Compound  Space group  Functional  Remark  Result
beta1-NiZn  P4/mmm  r²SCAN with spin–orbit coupling  The undoped crystal's own electrons and holes change the coefficient by 10 μV/K or more up to 10²¹ per cm³ at 300 K, up to 10²¹ at 600 K and up to 10²¹ at 900 K, and the second set's often at heavier doping and lower temperature too. Those values, of which some even have their sign reversed, hang on the overlap, and on giving electrons and holes the same relaxation time  intrinsic Seebeck coefficient along the a axis at room temperature -3 μV K⁻¹; intrinsic Seebeck coefficient along the a axis at 600 K -6 μV K⁻¹; intrinsic Seebeck coefficient along the a axis at 900 K -10 μV K⁻¹; thermoelectric power of the undoped crystal parallel to the c axis at room temperature -4 μV K⁻¹; thermoelectric power of the undoped crystal parallel to the c axis at 600 K -7 μV K⁻¹; thermoelectric power of the undoped crystal parallel to the c axis at 900 K -11 μV K⁻¹
AgCu(BF4)2  P-3m1  r²SCAN with spin–orbit coupling  The undoped crystal's own electrons and holes change the coefficient by 10 μV/K or more up to 10¹⁹ per cm³ at 600 K and up to 10²⁰ at 900 K, and the second set's often at heavier doping and lower temperature too. Those values, of which some even have their sign reversed, hang on the gap, and on giving electrons and holes the same relaxation time. r2SCAN usually makes a gap too narrow. HSE06 gives these bands a gap of 3.28 eV; The holes are so heavy that they may hop rather than move in bands, which the calculation assumes  Seebeck coefficient S of the undoped material at 900 K -599 μV K⁻¹
Hf2ZrN4  Cmcm  r²SCAN with spin–orbit coupling  The undoped crystal's own electrons and holes change the coefficient by 10 μV/K or more up to 10¹⁸ per cm³ at 300 K, up to 10¹⁹ at 600 K and up to 10²⁰ at 900 K, and the second set's often at heavier doping and lower temperature too. Those values, of which some even have their sign reversed, hang on the gap, and on giving electrons and holes the same relaxation time. r2SCAN usually makes a gap too narrow. HSE06 gives these bands a gap of 0.72 eV  intrinsic Seebeck coefficient along the a axis at room temperature -483 μV K⁻¹; intrinsic Seebeck coefficient along the a axis at 600 K -292 μV K⁻¹; intrinsic Seebeck coefficient along the a axis at 900 K -219 μV K⁻¹; undoped thermopower at room temperature with ∇T along b -340 μV K⁻¹; undoped thermopower at 600 K with ∇T along b -174 μV K⁻¹; undoped thermopower at 900 K with ∇T along b -118 μV K⁻¹
antiperovskite K3AuO  -  HSE06 with spin–orbit coupling  -  Seebeck coefficient S of the undoped material at 900 K -540 μV K⁻¹
In2Te3  I4_1md  r²SCAN with spin–orbit coupling  -  Seebeck coefficient S of the undoped material at 900 K -102 μV K⁻¹
Sb2OSeS  C2/m  HSE06 with spin–orbit coupling  -  undoped Seebeck coefficient along the best-conducting direction at 900 K -782 μV K⁻¹; Seebeck coefficient α without doping (second most conductive axis, T = 900 K) 149 μV K⁻¹; thermoelectric power of the undoped crystal along its least conducting principal axis at 900 K 900 μV K⁻¹
B20 RuSi  -  r²SCAN with spin–orbit coupling  The undoped crystal's own electrons and holes change the coefficient by 10 μV/K or more up to 10¹⁹ per cm³ at 300 K, up to 10²¹ at 600 K and up to 10²¹ at 900 K, and the second set's often at heavier doping and lower temperature too. Those values, of which some even have their sign reversed, hang on the gap, and on giving electrons and holes the same relaxation time. HSE06 gives these bands a gap of 0.64 eV  Seebeck coefficient S of the undoped material at room temperature -116 μV K⁻¹; Seebeck coefficient S of the undoped material at 600 K -68 μV K⁻¹; Seebeck coefficient S of the undoped material at 900 K -35 μV K⁻¹
HoAgPb  P63mc  r²SCAN with spin–orbit coupling  The undoped crystal's own electrons and holes change the coefficient by 10 μV/K or more up to 10²⁰ per cm³ at 300 K, up to 10²¹ at 600 K and up to 10²¹ at 900 K, and the second set's often at heavier doping and lower temperature too. Those values, of which some even have their sign reversed, hang on the overlap, and on giving electrons and holes the same relaxation time. r2SCAN can close a real gap  intrinsic Seebeck coefficient along the a axis at room temperature -14 μV K⁻¹; intrinsic Seebeck coefficient along the a axis at 600 K -26 μV K⁻¹; intrinsic Seebeck coefficient along the a axis at 900 K -32 μV K⁻¹; thermoelectric power of the undoped crystal parallel to the c axis at room temperature -20 μV K⁻¹; thermoelectric power of the undoped crystal parallel to the c axis at 600 K -34 μV K⁻¹; thermoelectric power of the undoped crystal parallel to the c axis at 900 K -39 μV K⁻¹
YZnSn  P6_3/mmc  r²SCAN with spin–orbit coupling  The undoped crystal's own electrons and holes change the coefficient by 10 μV/K or more up to 10²¹ per cm³ at 300 K, up to 10²¹ at 600 K and up to 10²¹ at 900 K, and the second set's often at heavier doping and lower temperature too. Those values, of which some even have their sign reversed, hang on the overlap, and on giving electrons and holes the same relaxation time. r2SCAN can close a real gap. HSE06 gives these bands no gap  Seebeck coefficient S of the undoped material at room temperature -14 μV K⁻¹; Seebeck coefficient S of the undoped material at 600 K -22 μV K⁻¹; Seebeck coefficient S of the undoped material at 900 K -27 μV K⁻¹
BiCuPtS3  P212121  r²SCAN with spin–orbit coupling  The undoped crystal's own electrons and holes change the coefficient by 10 μV/K or more up to 10¹⁹ per cm³ at 600 K and up to 10²⁰ at 900 K, and the second set's often at heavier doping and lower temperature too. Those values, of which some even have their sign reversed, hang on the gap, and on giving electrons and holes the same relaxation time. r2SCAN usually makes a gap too narrow  Seebeck coefficient S of the undoped material at room temperature -206 μV K⁻¹; Seebeck coefficient S of the undoped material at 600 K -96 μV K⁻¹; Seebeck coefficient S of the undoped material at 900 K -56 μV K⁻¹
Ca2N2F  C2/c  r²SCAN with spin–orbit coupling  The undoped crystal's own electrons and holes change the coefficient by 10 μV/K or more up to 10²¹ per cm³ at 300 K, up to 10²¹ at 600 K and up to 10²¹ at 900 K, and the second set's often at heavier doping and lower temperature too. Those values, of which some even have their sign reversed, hang on the overlap, and on giving electrons and holes the same relaxation time. r2SCAN can close a real gap. HSE06 gives these bands no gap  undoped Seebeck coefficient along the best-conducting direction at room temperature 0 μV K⁻¹; undoped Seebeck coefficient along the best-conducting direction at 600 K -1 μV K⁻¹; undoped Seebeck coefficient along the best-conducting direction at 900 K -2 μV K⁻¹; Seebeck coefficient α without doping (second most conductive axis, T = 300 K) -1 μV K⁻¹; Seebeck coefficient α without doping (second most conductive axis, T = 600 K) -3 μV K⁻¹; Seebeck coefficient α without doping (second most conductive axis, T = 900 K) -4 μV K⁻¹
Ag3BiS3  R3c  r²SCAN with spin–orbit coupling  The undoped crystal's own electrons and holes change the coefficient by 10 μV/K or more up to 10¹⁸ per cm³ at 900 K, and the second set's often at heavier doping and lower temperature too. Those values hang on the gap, and on giving electrons and holes the same relaxation time. r2SCAN usually makes a gap too narrow. HSE06 gives these bands a gap of 1.28 eV  intrinsic Seebeck coefficient along the a axis at 600 K 253 μV K⁻¹; intrinsic Seebeck coefficient along the a axis at 900 K 250 μV K⁻¹; thermoelectric power of the undoped crystal parallel to the c axis at 600 K -178 μV K⁻¹; thermoelectric power of the undoped crystal parallel to the c axis at 900 K -139 μV K⁻¹
BaSrGe  Pnma  r²SCAN with spin–orbit coupling  The undoped crystal's own electrons and holes change the coefficient by 10 μV/K or more up to 10¹⁸ per cm³ at 300 K, up to 10¹⁹ at 600 K and up to 10²⁰ at 900 K, and the second set's often at heavier doping and lower temperature too. Those values, of which some even have their sign reversed, hang on the gap, and on giving electrons and holes the same relaxation time. r2SCAN usually makes a gap too narrow. HSE06 gives these bands a gap of 0.36 eV  Seebeck coefficient S of the undoped material at room temperature -40 μV K⁻¹; Seebeck coefficient S of the undoped material at 600 K -31 μV K⁻¹; Seebeck coefficient S of the undoped material at 900 K -52 μV K⁻¹
ordered BiTe0.5S2.5  Cmcm  r²SCAN with spin–orbit coupling  The undoped crystal's own electrons and holes change the coefficient by 10 μV/K or more up to 10¹⁹ per cm³ at 600 K and up to 10²⁰ at 900 K, and the second set's often at heavier doping and lower temperature too. Those values, of which some even have their sign reversed, hang on the gap, and on giving electrons and holes the same relaxation time. r2SCAN usually makes a gap too narrow. HSE06 gives these bands a gap of 0.59 eV  intrinsic Seebeck coefficient along the a axis at room temperature -412 μV K⁻¹; intrinsic Seebeck coefficient along the a axis at 600 K -261 μV K⁻¹; intrinsic Seebeck coefficient along the a axis at 900 K -206 μV K⁻¹; undoped thermopower at room temperature with ∇T along b 274 μV K⁻¹; undoped thermopower at 600 K with ∇T along b 213 μV K⁻¹; undoped thermopower at 900 K with ∇T along b 199 μV K⁻¹
DyH3  P-3c1  r²SCAN with spin–orbit coupling  The undoped crystal's own electrons and holes change the coefficient by 10 μV/K or more up to 10¹⁹ per cm³ at 300 K, up to 10¹⁹ at 600 K and up to 10²⁰ at 900 K, and the second set's often at heavier doping and lower temperature too. Those values hang on the gap, and on giving electrons and holes the same relaxation time. r2SCAN can close a real gap. In the DFT code and without spin-orbit coupling, HSE06 gives these bands a gap of 0.22 eV  Seebeck coefficient S of the undoped material at room temperature 11 μV K⁻¹; Seebeck coefficient S of the undoped material at 600 K 13 μV K⁻¹; Seebeck coefficient S of the undoped material at 900 K 13 μV K⁻¹
AuTe2Cl  Cmcm  r²SCAN with spin–orbit coupling  The undoped crystal's own electrons and holes change the coefficient by 10 μV/K or more up to 10²⁰ per cm³ at 300 K, up to 10²⁰ at 600 K and up to 10²⁰ at 900 K, and the second set's often at heavier doping and lower temperature too. Those values, of which some even have their sign reversed, hang on the overlap, and on giving electrons and holes the same relaxation time. r2SCAN can close a real gap. HSE06 gives these bands no gap  thermoelectric power of the undoped crystal parallel to the c axis at room temperature -44 μV K⁻¹; thermoelectric power of the undoped crystal parallel to the c axis at 600 K -59 μV K⁻¹; thermoelectric power of the undoped crystal parallel to the c axis at 900 K -64 μV K⁻¹